r2SCAN meta-GGA run on Y2Fe6Co9Ni2 [R-3m, no. 166] finished: volumetric mass density = 7.83 g/cm3, energy of cohesion = 4.71 eV/atom, N(EF) = 0.83 per eV per atom
r2SCAN meta-GGA run on Li2MgSiS4 [I-4] finished: volumetric mass density = 1.99 g/cm3, signed distance to the hull of all other phases (positive above) = 0 meV per atom, energy of cohesion = 4.01 eV/atom
GGA-PBE run on W3Os5 [P63/mmc, no. 194] finished: volumetric mass density = 20.84 g/cm3, signed distance to the hull of all other phases (positive above) = 79 meV per atom, energy of cohesion = 8.37 eV/atom, N(EF) = 0.73 per eV per atom
r2SCAN meta-GGA run on Zn3WN4 [Pmn21, no. 31] finished: volumetric mass density = 7.43 g/cm3, signed distance to the hull of all other phases (positive above) = -188 meV per atom, energy of cohesion = 4.36 eV/atom
r2SCAN meta-GGA run on LiPdSn2 [Fm-3m, no. 225] finished: volumetric mass density = 7.65 g/cm3, energy of cohesion = 3.36 eV/atom, N(EF) = 0.435 per eV per atom
BEEF-vdW run on LaRuP [Pnma, no. 62] finished: volumetric mass density = 7.16 g/cm3, N(EF) = 0.69 per eV per atom
r²SCAN+rVV10 run on Al(OH)2F·2H2O [Pnnm, no. 58] finished: volumetric mass density = 2.15 g/cm3, signed distance to the hull of all other phases (positive above) = 15 meV per atom, energy of cohesion = 4.21 eV/atom
r²SCAN+rVV10 run on W2Te3Se [Pmn21], no spin finished: volumetric mass density = 9.09 g/cm3, energy of cohesion = 4.73 eV/atom, N(EF) = 0.176 per eV per atom
r2SCAN meta-GGA run on Li3Sc(BO3)2 [P21/c] finished: volumetric mass density = 2.62 g/cm3, signed distance to the hull of all other phases (positive above) = 14 meV per atom, energy of cohesion = 5.96 eV/atom
GGA-PBE run on CaZrO2 [P63/mmc, no. 194] finished: volumetric mass density = 5.32 g/cm3, signed distance to the hull of all other phases (positive above) = 109 meV per atom, energy of cohesion = 6.29 eV/atom
GGA-PBE run on Y2PdSi3 [P6/mmm, no. 191] finished: volumetric mass density = 5.22 g/cm3, signed distance to the hull of all other phases (positive above) = -57 meV per atom, energy of cohesion = 5.21 eV/atom, N(EF) = 0.39 per eV per atom
r²SCAN+rVV10 run on NaIrS2 [P63/mmc] finished: volumetric mass density = 6.44 g/cm3, signed distance to the hull of all other phases (positive above) = 26 meV per atom, energy of cohesion = 4.55 eV/atom
r2SCAN meta-GGA run on LiMnBi [P4/nmm, no. 129] finished: volumetric mass density = 6.72 g/cm3, signed distance to the hull of all other phases (positive above) = -47 meV per atom, energy of cohesion = 2.71 eV/atom
DFT-LDA run on YCuSi [P63/mmc, no. 194] finished: volumetric mass density = 5.70 g/cm3, N(EF) = 0.45 per eV per atom
r2SCAN meta-GGA run on Nb10Ni2Sn6O [P-62m, no. 189], no spin finished: volumetric mass density = 8.73 g/cm3, energy of cohesion = 5.37 eV/atom, N(EF) = 0.502 per eV per atom
r²SCAN+U run on MnFeSiO4 [Imma, no. 74] finished: volumetric mass density = 4.70 g/cm3, signed distance to the hull of all other phases (positive above) = 41 meV per atom; vs experiment: MnFeSiO4 (olivine, Pnma): density 4.249 g/cm³ (298 K, X-ray diffraction)
r²SCAN+U run on inverse spinel magnesium gallium oxide [Imma, no. 74], no spin finished: volumetric mass density = 5.35 g/cm3; vs experiment: MgGa2O4 (spinel, Fd-3m): density 5.298 g/cm³ (X-ray density)
r²SCAN+rVV10 run on TlCuSb2Te4 [Cmc21, no. 36] finished: volumetric mass density = 6.80 g/cm3, energy of cohesion = 2.90 eV/atom
r2SCAN meta-GGA run on HfGe [Fm-3m, no. 225] finished: volumetric mass density = 10.53 g/cm3, energy of cohesion = 5.85 eV/atom, N(EF) = 0.208 per eV per atom
r2SCAN meta-GGA run on Rh2IrZnAl2 [Amm2, no. 38] finished: volumetric mass density = 10.79 g/cm3, signed distance to the hull of all other phases (positive above) = 18 meV per atom, energy of cohesion = 5.37 eV/atom, N(EF) = 0.20 per eV per atom
r2SCAN meta-GGA run on Hf3Ni4Ge4 [Immm] finished: volumetric mass density = 10.91 g/cm3, signed distance to the hull of all other phases (positive above) = 17 meV per atom, energy of cohesion = 5.52 eV/atom, N(EF) = 0.30 per eV per atom
r²SCAN+rVV10 run on TlIn3I4 [Pm, no. 6] finished: volumetric mass density = 5.98 g/cm3, signed distance to the hull of all other phases (positive above) = 1 meV per atom, energy of cohesion = 2.58 eV/atom
GGA-PBE run on CrBeB [Cmcm, no. 63] finished: volumetric mass density = 4.65 g/cm3, signed distance to the hull of all other phases (positive above) = 60 meV per atom, energy of cohesion = 5.00 eV/atom, N(EF) = 0.59 per eV per atom
r2SCAN meta-GGA run on cubic perovskite CsMgH3 finished: volumetric mass density = 3.49 g/cm3, signed distance to the hull of all other phases (positive above) = 56 meV per atom, energy of cohesion = 2.16 eV/atom